{"compound": "W2MoSe6", "space_group": "P-6m2", "system": "+1.5% biaxial strain in the (0001) plane, other dimensions held", "method": "DFT-LDA", "calculated minimum direct band gap [eV]": 1.230}
{"compound": "Al5PSb4", "space_group": "I-4", "method": "DD-PBE0", "calculated minimum direct band gap [eV]": 1.981}
{"compound": "Ag3As11", "space_group": "Cm", "system": "biaxial ε∥ = -1%, (001) plane", "method": "GLLB-SC", "calculated minimum direct band gap [eV]": 1.036}
{"compound": "Ca8N2Bi2TeSe", "space_group": "Amm2", "method": "HSE", "calculated minimum direct band gap [eV]": 1.817}
{"compound": "InO", "space_group": "I4/mmm", "method": "HSE", "calculated minimum direct band gap [eV]": 1.625}
{"compound": "zinc blende InP", "method": "GW (G0W0 from PBEsol)", "calculated minimum direct band gap [eV]": 1.118, "experimental value": "band gap = 1.3 eV (sphalerite)"}
{"compound": "Cs6H4IBr", "space_group": "C2/m", "method": "optB88-vdW", "calculated minimum direct band gap [eV]": 2.732}
{"compound": "CaAlGa3O7", "space_group": "P1", "method": "GGA-PBEsol", "calculated minimum direct band gap [eV]": 2.976}